Simulation summary

With DFT-r2SCAN, we obtain for anti-Ruddlesden-Popper Na4OI2 (1 0 0) (11.6 Å thick film) a conduction band minimum below the vacuum level of 1.89 eV.